First-principles data

MGGAC predicts that DyPtSb (I-4m2) (at 6 GPa) has a density of states within about 0.4 eV of the Fermi energy of 1.103 states/eV per atom and a largest local magnetic moment (spin contribution) of 4.672 μ_B.

HSE06 predicts that a Li substitutional on Mn in tetragonal CsMnAs (P4/nmm) (substituted fraction x = 1/8) (remark: doubtful: the cell's symmetry or starting geometry may have kept it from a lower structure) has a density of states within about 0.4 eV of the Fermi energy of 0.302 states/eV per atom, a spin polarization near the Fermi level of 41.17 % and a total magnetic moment per cell of 3.839 μ_B.

TM predicts that triclinic CoIrSb$_2$O$_8$ (P$\bar{1}$) has a density of states within about 0.4 eV of the Fermi energy of 0.450 states/eV per atom.

HSE06 predicts that neutral antisite Al on the Zn sublattice in tetragonal Ca$_4$ZnAl (P4/mmm) (supercell size: 24 atoms) has a density of states within about 0.4 eV of the Fermi energy of 0.565 states/eV per atom.

PBEsol predicts that monoclinic Hf$_4$NbVC$_6$ (C2/m) has a density of states within about 0.4 eV of the Fermi energy of 0.301 states/eV per atom, a Hill shear modulus of 199.4 GPa, a Young's modulus E in the Hill approximation of 479.5 GPa, a Poisson's ratio (Hill) of 0.202, a polycrystalline longitudinal sound velocity of 6.889 km/s and a transverse sound velocity v$_t$ of the polycrystalline aggregate of 4.208 km/s.

r²SCAN predicts that orthorhombic VCu$_2$ (Immm) (remark: doubtful) has a density of states within about 0.4 eV of the Fermi energy of 0.772 states/eV per atom.

r²SCAN+rVV10 gives a Pd substitutional on Cu in hexagonal La$_5$CuBi$_3$ (P6$_3$/mcm) (substituted fraction x = 1/4) a density of states within about 0.4 eV of the Fermi energy of 0.982 states/eV per atom.

r²SCAN+rVV10 predicts that a neutral Pd vacancy (next to 3 Au, 2 Fe and 7 Pd) in monoclinic FePd$_3$Au (C2/c) (supercell size: 30 atoms) has a density of states within about 0.4 eV of the Fermi energy of 0.630 states/eV per atom, a spin polarization near the Fermi level of -47.96 %, a total magnetic moment per cell of 24.3 μ_B and a largest local magnetic moment (spin contribution) of 3.564 μ_B.